Computed values

r2SCAN with HSE06 band edges predicts that a Gd_Al center in 4H-AlN in P63mc, #186 (2a site at (0, 0, 0)) has a zero-phonon transition energy for electron capture by the q = +1 defect of 4.66 eV, a Franck–Condon relaxation energy on electron trapping by the +1 charge state of 0.67 eV, a ⟨ħω⟩ (e⁻ capture, initial q = +1) of 75 meV, a lower limit of the Huang-Rhys parameter for electron capture at q = +1 of 9.0, a classical barrier for nonradiative electron capture in the +1 charge state of 5.90 eV and a luminescence band maximum for radiative capture of an electron by the defect with charge +1 of 3.98 eV.

r2SCAN with HSE06 band edges gives a Mn_Cu center in Cu3VSe4 in P-43m, #215 a zero-phonon line for hole capture in charge state -1 of 1.04 eV, a reorganization energy for hole capture by the q = -1 defect of 0.06 eV, a free-to-bound emission peak (radiative hole capture, initial q = -1) of 0.98 eV and a photoluminescence linewidth at 300 K for recombination of a valence-band hole with the defect in charge state -1 of 0.13 eV.

r2SCAN+rVV10 with HSE06 band edges gives a V_Mg center in Mg2CdSeS2 in Cmc21, #36 (remark: further charges may be stable) a zero-phonon transition energy for electron capture by the q = -1 defect of 1.48 eV, a Franck–Condon relaxation energy on electron trapping by the -1 charge state of 0.55 eV, a ⟨ħω⟩ (e⁻ capture, initial q = -1) of 24 meV, a lower limit of the Huang-Rhys parameter for electron capture at q = -1 of 23.5, a classical barrier for nonradiative electron capture in the -1 charge state of 0.39 eV and a luminescence band maximum for radiative capture of an electron by the defect with charge -1 of 0.93 eV.

r2SCAN+rVV10 with HSE06 band edges predicts that a V_Mg center in ordered Mg0.5Cd0.5Te in Pmn21, #31 (remark: further charges may be stable) has a zero-phonon transition energy for electron capture by the q = -1 defect of 1.31 eV, a Franck–Condon relaxation energy on electron trapping by the -1 charge state of 0.36 eV, a ⟨ħω⟩ (e⁻ capture, initial q = -1) of 21 meV, a lower limit of the Huang-Rhys parameter for electron capture at q = -1 of 17.4, a classical barrier for nonradiative electron capture in the -1 charge state of 0.62 eV and a luminescence band maximum for radiative capture of an electron by the defect with charge -1 of 0.95 eV.

r2SCAN+rVV10 with HSE06 band edges predicts that Te on Mo's site in MoTe2 in P-6m2 (site 2h at 1/3 2/3 0.32) has a zero-phonon line for hole capture in charge state -1 of 0.66 eV, a reorganization energy for hole capture by the q = -1 defect of 0.05 eV, a free-to-bound emission peak (radiative hole capture, initial q = -1) of 0.61 eV and a photoluminescence linewidth at 300 K for recombination of a valence-band hole with the defect in charge state -1 of 0.12 eV.

r2SCAN with HSE06 band edges predicts that Zr on Sc's site in KScO2 in R-3m (remark: further charges may be stable) has a zero-phonon line for hole capture in charge state 0 of 4.69 eV, a reorganization energy for hole capture by the q = 0 defect of 0.90 eV, an avg. phonon energy (h⁺ capture at q = 0) of 68 meV, a Huang–Rhys factor S (lower bound, hole capture, q = 0) of 13.2, a classical activation barrier to radiationless hole capture at a centre of charge 0 of 4.00 eV and a free-to-bound emission peak (radiative hole capture, initial q = 0) of 3.79 eV.

r2SCAN with HSE06 band edges predicts that a H_i center in Li4Ta3NbO12 in R3, #146 has a zero-phonon line for hole capture in charge state 0 of 4.23 eV, a reorganization energy for hole capture by the q = 0 defect of 0.87 eV, an avg. phonon energy (h⁺ capture at q = 0) of 89 meV, a Huang–Rhys factor S (lower bound, hole capture, q = 0) of 9.8, a classical activation barrier to radiationless hole capture at a centre of charge 0 of 3.24 eV and a free-to-bound emission peak (radiative hole capture, initial q = 0) of 3.36 eV.

r2SCAN with HSE06 band edges gives a Li_Zn center in RbZn4(BO3)3 in P2/c, #13 (Wyckoff position 4g (0.49, 0.15, 0.12)) (remark: further charges may be stable) a zero-phonon transition energy for electron capture by the q = 0 defect of 3.24 eV, a Franck–Condon relaxation energy on electron trapping by the 0 charge state of 1.08 eV, a ⟨ħω⟩ (e⁻ capture, initial q = 0) of 84 meV, a classical barrier for nonradiative electron capture in the 0 charge state of 1.08 eV, a luminescence band maximum for radiative capture of an electron by the defect with charge 0 of 2.16 eV and a photoluminescence linewidth at 300 K for recombination of a conduction-band electron with the defect in charge state 0 of 0.74 eV.

r2SCAN with HSE06 band edges predicts that a V_O center in LiNbO2 in P63/mmc, #194 has a zero-phonon line for hole capture in charge state -1 of 1.65 eV, a reorganization energy for hole capture by the q = -1 defect of 0.31 eV, an avg. phonon energy (h⁺ capture at q = -1) of 68 meV, a Huang–Rhys factor S (lower bound, hole capture, q = -1) of 4.6, a classical activation barrier to radiationless hole capture at a centre of charge -1 of 1.44 eV and a free-to-bound emission peak (radiative hole capture, initial q = -1) of 1.34 eV.

r2SCAN with HSE06 band edges gives a V_O center in TeSO4 in Ima2, #46 (on the 8c site with fractional coordinates (0.07, 0.64, 0.5)) (remark: By its imaginary polar vibration the perfect crystal would distort at 0 K, and these numbers are for the undistorted form) a zero-phonon transition energy for electron capture by the q = +1 defect of 2.45 eV, a Franck–Condon relaxation energy on electron trapping by the +1 charge state of 1.35 eV, a ⟨ħω⟩ (e⁻ capture, initial q = +1) of 54 meV, a classical barrier for nonradiative electron capture in the +1 charge state of 0.22 eV, a luminescence band maximum for radiative capture of an electron by the defect with charge +1 of 1.10 eV and a photoluminescence linewidth at 300 K for recombination of a conduction-band electron with the defect in charge state +1 of 0.72 eV.

r2SCAN with HSE06 band edges gives a F_O center in Mg2Ti3O8 in P63mc, #186 (on the 6c site with fractional coordinates (0.16, 0.84, 0.27)) (remark: further charges may be stable) a zero-phonon line for hole capture in charge state 0 of 3.56 eV, a reorganization energy for hole capture by the q = 0 defect of 0.76 eV, an avg. phonon energy (h⁺ capture at q = 0) of 75 meV, a Huang–Rhys factor S (lower bound, hole capture, q = 0) of 10.1, a classical activation barrier to radiationless hole capture at a centre of charge 0 of 2.58 eV and a free-to-bound emission peak (radiative hole capture, initial q = 0) of 2.80 eV.

r2SCAN with HSE06 band edges predicts that a F_O center in Y2Mo4O15 in P21/c, #14 (at (0.28, 0.65, 0.08) on a 4e lattice site) has a zero-phonon line for hole capture in charge state 0 of 3.93 eV, an avg. phonon energy (h⁺ capture at q = 0) of 79 meV and a free-to-bound emission peak (radiative hole capture, initial q = 0) of 2.75 eV.

r2SCAN with HSE06 band edges gives a Ga_i center in perovskite YGaO3 (remark: further charges may be stable) a zero-phonon line for hole capture in charge state +2 of 3.89 eV, a reorganization energy for hole capture by the q = +2 defect of 1.53 eV, an avg. phonon energy (h⁺ capture at q = +2) of 55 meV, a classical activation barrier to radiationless hole capture at a centre of charge +2 of 0.90 eV, a free-to-bound emission peak (radiative hole capture, initial q = +2) of 2.35 eV and a photoluminescence linewidth at 300 K for recombination of a valence-band hole with the defect in charge state +2 of 0.77 eV.

r2SCAN with HSE06 band edges gives a Nd_Na center in Rb2NaAl6F21 in C2, #5 (remark: further charges may be stable; By its imaginary polar vibration the perfect crystal would distort at 0 K, and these numbers are for the undistorted form) a zero-phonon line for hole capture in charge state +1 of 7.79 eV, a reorganization energy for hole capture by the q = +1 defect of 1.48 eV, an avg. phonon energy (h⁺ capture at q = +1) of 60 meV, a Huang–Rhys factor S (lower bound, hole capture, q = +1) of 24.8, a classical activation barrier to radiationless hole capture at a centre of charge +1 of 6.71 eV and a free-to-bound emission peak (radiative hole capture, initial q = +1) of 6.31 eV.

r2SCAN with HSE06 band edges predicts that a V_Li center in Li2ScIO6 in R3, #146 (3a site at (0, 0, 0.49)) (remark: further charges may be stable) has a zero-phonon transition energy for electron capture by the q = 0 defect of 3.46 eV, a Franck–Condon relaxation energy on electron trapping by the 0 charge state of 1.23 eV, a ⟨ħω⟩ (e⁻ capture, initial q = 0) of 62 meV, a lower limit of the Huang-Rhys parameter for electron capture at q = 0 of 19.7, a classical barrier for nonradiative electron capture in the 0 charge state of 1.02 eV and a luminescence band maximum for radiative capture of an electron by the defect with charge 0 of 2.24 eV.

r2SCAN with HSE06 band edges gives a V_O center in alpha-Bi2Mo3O12 (at (0.3, 0.03, 0.91) on a 4e lattice site) (remark: further charges may be stable) a zero-phonon line for hole capture in charge state +1 of 2.13 eV, a reorganization energy for hole capture by the q = +1 defect of 0.87 eV, an avg. phonon energy (h⁺ capture at q = +1) of 77 meV, a Huang–Rhys factor S (lower bound, hole capture, q = +1) of 11.3, a classical activation barrier to radiationless hole capture at a centre of charge +1 of 0.46 eV and a free-to-bound emission peak (radiative hole capture, initial q = +1) of 1.26 eV.

r2SCAN+rVV10 with HSE06 band edges predicts that a Te_i center in zinc-blende MgTe (remark: further charges may be stable) has a zero-phonon transition energy for electron capture by the q = +2 defect of 2.67 eV, a Franck–Condon relaxation energy on electron trapping by the +2 charge state of 1.07 eV, a luminescence band maximum for radiative capture of an electron by the defect with charge +2 of 1.60 eV and a photoluminescence linewidth at 300 K for recombination of a conduction-band electron with the defect in charge state +2 of 0.57 eV.

r2SCAN with HSE06 band edges predicts that O vacancy in BaAlNbO5 in C2/c (site 8f at 0.2 0.43 0.9) (remark: further charges may be stable) has a zero-phonon line for hole capture in charge state +1 of 3.71 eV, a reorganization energy for hole capture by the q = +1 defect of 1.05 eV, an avg. phonon energy (h⁺ capture at q = +1) of 80 meV, a Huang–Rhys factor S (lower bound, hole capture, q = +1) of 13.3, a classical activation barrier to radiationless hole capture at a centre of charge +1 of 1.67 eV and a free-to-bound emission peak (radiative hole capture, initial q = +1) of 2.65 eV.

r2SCAN+rVV10 with HSE06 band edges predicts that Sb on Sn's site in Ag2CdSnSeS3 in Cm has a zero-phonon line for hole capture in charge state 0 of 0.81 eV, a reorganization energy for hole capture by the q = 0 defect of 0.29 eV, an avg. phonon energy (h⁺ capture at q = 0) of 29 meV, a Huang–Rhys factor S (lower bound, hole capture, q = 0) of 10.0, a classical activation barrier to radiationless hole capture at a centre of charge 0 of 0.23 eV and a free-to-bound emission peak (radiative hole capture, initial q = 0) of 0.52 eV.

r2SCAN with HSE06 band edges gives an O_i center in tetragonal scheelite BiVO4 in I41/a, #88 a zero-phonon line for hole capture in charge state -1 of 1.99 eV and a reorganization energy for hole capture by the q = -1 defect of 1.94 eV.

r2SCAN with HSE06 band edges gives a Li_Zn center in AgZnPO4 in P21/c, #14 (remark: further charges may be stable) a zero-phonon transition energy for electron capture by the q = 0 defect of 2.20 eV, a Franck–Condon relaxation energy on electron trapping by the 0 charge state of 1.01 eV, a ⟨ħω⟩ (e⁻ capture, initial q = 0) of 70 meV, a classical barrier for nonradiative electron capture in the 0 charge state of 0.35 eV, a luminescence band maximum for radiative capture of an electron by the defect with charge 0 of 1.18 eV and a photoluminescence linewidth at 300 K for recombination of a conduction-band electron with the defect in charge state 0 of 0.67 eV.

r2SCAN with HSE06 band edges predicts that a V_S center in vysotskite (PdS) (remark: further charges may be stable) has a zero-phonon line for hole capture in charge state +1 of 0.60 eV, a reorganization energy for hole capture by the q = +1 defect of 0.03 eV, a free-to-bound emission peak (radiative hole capture, initial q = +1) of 0.56 eV and a photoluminescence linewidth at 300 K for recombination of a valence-band hole with the defect in charge state +1 of 0.10 eV.

r2SCAN+rVV10 with HSE06 band edges predicts that a Co_Sn center in SnTe in Pnma, #62 has a zero-phonon line for hole capture in charge state -1 of 0.29 eV, a reorganization energy for hole capture by the q = -1 defect of 0.13 eV, an avg. phonon energy (h⁺ capture at q = -1) of 10 meV and a classical activation barrier to radiationless hole capture at a centre of charge -1 of 0.05 eV.

DD-RSH-CAM gives V on Hf's site in HfO2 in Pca21 a zero-phonon transition energy for electron capture by the q = 0 defect of 4.47 eV and a ⟨ħω⟩ (e⁻ capture, initial q = 0) of 83 meV.

r2SCAN+rVV10 with HSE06 band edges gives a V_Se center in ordered ZnTe0.25Se0.75 in R3m, #160 (3a site at (0, 0, 0.56)) (remark: further charges may be stable) a zero-phonon line for hole capture in charge state +1 of 0.91 eV, an avg. phonon energy (h⁺ capture at q = +1) of 13 meV and a classical activation barrier to radiationless hole capture at a centre of charge +1 of 0.00 eV.

r2SCAN+rVV10 with HSE06 band edges predicts that a V_O center in Bi6TeO12 in R-3, #148 (18f site at (0.04, 0.2, 0.39)) (remark: further charges may be stable) has a zero-phonon line for hole capture in charge state 0 of 1.78 eV, a reorganization energy for hole capture by the q = 0 defect of 0.74 eV, an avg. phonon energy (h⁺ capture at q = 0) of 35 meV, a classical activation barrier to radiationless hole capture at a centre of charge 0 of 0.36 eV, a free-to-bound emission peak (radiative hole capture, initial q = 0) of 1.04 eV and a photoluminescence linewidth at 300 K for recombination of a valence-band hole with the defect in charge state 0 of 0.49 eV.

r2SCAN with HSE06 band edges predicts that Co on Zn's site in Ag2CdZn3Ga2S8 in P1 (site 1a at 0.99 0.5 0.76) has a zero-phonon transition energy for electron capture by the q = +1 defect of 2.37 eV, a Franck–Condon relaxation energy on electron trapping by the +1 charge state of 0.17 eV, a luminescence band maximum for radiative capture of an electron by the defect with charge +1 of 2.19 eV and a photoluminescence linewidth at 300 K for recombination of a conduction-band electron with the defect in charge state +1 of 0.22 eV.

DD-RSH-CAM predicts that a Hf_Li center in ferroelectric LiTaO3 has a zero-phonon line for hole capture in charge state +2 of 5.81 eV, a reorganization energy for hole capture by the q = +2 defect of 0.82 eV, an avg. phonon energy (h⁺ capture at q = +2) of 97 meV, a Huang–Rhys factor S (lower bound, hole capture, q = +2) of 8.5, a classical activation barrier to radiationless hole capture at a centre of charge +2 of 7.55 eV and a free-to-bound emission peak (radiative hole capture, initial q = +2) of 4.99 eV.

r2SCAN with HSE06 band edges predicts that a Li_Ca center in aragonite CaCO3 in Pnma, #62 (remark: further charges may be stable) has a zero-phonon transition energy for electron capture by the q = 0 defect of 4.50 eV, a Franck–Condon relaxation energy on electron trapping by the 0 charge state of 1.28 eV, a ⟨ħω⟩ (e⁻ capture, initial q = 0) of 77 meV, a classical barrier for nonradiative electron capture in the 0 charge state of 2.02 eV, a luminescence band maximum for radiative capture of an electron by the defect with charge 0 of 3.22 eV and a photoluminescence linewidth at 300 K for recombination of a conduction-band electron with the defect in charge state 0 of 0.78 eV.

r2SCAN with HSE06 band edges gives a V_Hf center in Hf2RuPdBi2 in I-42d, #122 (remark: further charges may be stable) a zero-phonon transition energy for electron capture by the q = -1 defect of 0.33 eV, a Franck–Condon relaxation energy on electron trapping by the -1 charge state of 0.07 eV, a luminescence band maximum for radiative capture of an electron by the defect with charge -1 of 0.26 eV and a photoluminescence linewidth at 300 K for recombination of a conduction-band electron with the defect in charge state -1 of 0.14 eV.

r2SCAN with HSE06 band edges gives a Cr_Zr center in orthorhombic perovskite SrZrO3 in Pnma, #62 a zero-phonon transition energy for electron capture by the q = 0 defect of 3.10 eV, a Franck–Condon relaxation energy on electron trapping by the 0 charge state of 0.93 eV, a ⟨ħω⟩ (e⁻ capture, initial q = 0) of 78 meV, a lower limit of the Huang-Rhys parameter for electron capture at q = 0 of 12.0, a classical barrier for nonradiative electron capture in the 0 charge state of 1.27 eV and a luminescence band maximum for radiative capture of an electron by the defect with charge 0 of 2.17 eV.

r2SCAN+rVV10 with HSE06 band edges predicts that a F_i center in BaSb2F12 in P-1, #2 has a zero-phonon transition energy for electron capture by the q = 0 defect of 4.38 eV.